| compound | symmetry | theory | result |
|---|---|---|---|
| Fe₂CoB₂ | Immm | r2SCAN | reflectance (450 nm) 51 %; reflectance (550 nm) 55 %; reflectance (633 nm) 57 %; reflectance (650 nm) 57 % |
| AgMn₂InTe₄ | I4̄2m | HSE06 | magnetic moment 0.00 μB per atom |